Simulation summary

Crystal; Space group; Theory; Remark; Result
CrZrF6; I4/mmm; r2SCAN meta-GGA; -; cell volume V (16 atoms) 278.2 Å³
Ca7PbO8; Fm-3m; r2SCAN meta-GGA; -; "cell volume V 916.5 Å³; number of formula units Z 4; volume per atom 14.32 Å³"
olivine lithium nickel phosphate; -; r²SCAN+D3; -; cell volume V (Z = 4) 269.4 Å³
Na2La3Fe3O12; P1; r²SCAN+U; -; cell volume V (20 atoms) 235.4 Å³
Tl7Fe2F11; Amm2; r²SCAN+U; -; "cell volume V (Z = 2) 740.4 Å³; volume per atom 18.51 Å³"
Cr5Al2CN2; R-3m, No. 166; r2SCAN meta-GGA; not the ground state; cell volume V (hexagonal axes, Z = 3) 328.1 Å³
Sr3ZrTiRuO9; Amm2, No. 38; MACE-MPA-0 (machine-learned potential); -; cell volume V (30 atoms) 397.2 Å³
Zr5TiSi4; P4/m, No. 83; DFT (PBEsol); -; "cell volume V 177.3 Å³; number of formula units Z 1"
Ac3NbO7; Cmm2, No. 35; r2SCAN meta-GGA; -; cell volume V (22 atoms) 368.3 Å³
Sr3Au2O4; P4/nmm, No. 129; r2SCAN meta-GGA; -; cell volume V (18 atoms) 354.2 Å³
rutile rhenium dioxide; -; r2SCAN meta-GGA; -; cell volume V (6 atoms) 64.86 Å³
SrB6O10; P31; r²SCAN+rVV10; -; "cell volume V 603.8 Å³; number of formula units Z 3"
NbIrZn; P-6m2, No. 187; HSE06 hybrid DFT; -; cell volume V (Z = 1) 45.38 Å³
Sc3ZnO; Pm-3m; r2SCAN meta-GGA; -; "cell volume V 82.10 Å³; number of atoms in the cell 5; volume per atom 16.42 Å³"
Pt4CuAgGa2; Cmmm, No. 65; DFT (PBEsol); -; cell volume V (Z = 2) 230.6 Å³
BaSrZr2O6; P4/mmm, No. 123; r2SCAN meta-GGA; -; cell volume V (10 atoms) 145.9 Å³
Zn2Al3Sb3Te2; C2; r²SCAN+rVV10; -; cell volume V (Z = 2) 576.0 Å³
manganese gallate; C2/m, No. 12; r²SCAN+U; -; "cell volume V 151.1 Å³; number of atoms in the cell 14; volume per atom 10.79 Å³"
AgAu5Sn2; I4/mmm, No. 139; PET-MAD-S 1.6 (machine-learned potential); -; "cell volume V 306.5 Å³; number of formula units Z 2"
Sr4V2O4(Se2O5)(SeO3)4; Fdd2, No. 43; revPBE+D3; -; cell volume V (Z = 8) 3957 Å³
Ti4W5; P-3m1, No. 164; EAM (force field); -; "cell volume V (9 atoms) 149.2 Å³; volume per atom 16.58 Å³"
TaSTe; R3m, No. 160; rVV10; -; cell volume V (hexagonal axes, Z = 3) 215.7 Å³
In5Al2As4P3; R3m, No. 160; GFN1-xTB (tight binding); -; "cell volume V (hexagonal axes, 42 atoms) 1057 Å³; volume per atom 25.16 Å³"
La2NiPtSi2; Pc; DFT (PBEsol); -; cell volume V (12 atoms) 248.0 Å³
Hg4Ga2Te6IBr; Pm, No. 6; r²SCAN+rVV10; -; "cell volume V 481.5 Å³; number of atoms in the cell 14"
SnTiBr6; C2/m, No. 12; r²SCAN+D3(BJ); -; "cell volume V 491.3 Å³; number of atoms in the cell 16; volume per atom 30.71 Å³"
LaCsSeTe; R3m, No. 160; r2SCAN meta-GGA; -; "cell volume V (hexagonal axes) 480.2 Å³; number of atoms in the cell 12"
Mg4Bi2O; I4/mmm, No. 139; vdW-DF-C09; -; cell volume V (Z = 2) 287.2 Å³
MgGa2SnN4; Pmm2, No. 25; r2SCAN meta-GGA; -; cell volume V (8 atoms) 96.43 Å³
Al3AsSb2; P3m1, No. 156; PET-OMAD-S (machine-learned potential); -; cell volume V (6 atoms) 161.9 Å³
Lu3NiGa2Zn3; P-62m, No. 189; PET-OMat-S (machine-learned potential); -; "cell volume V 165.5 Å³; number of formula units Z 1"
I8Br3Cl; P1, No. 1; rVV10; -; "cell volume V (Z = 1) 466.7 Å³; volume per atom 38.89 Å³"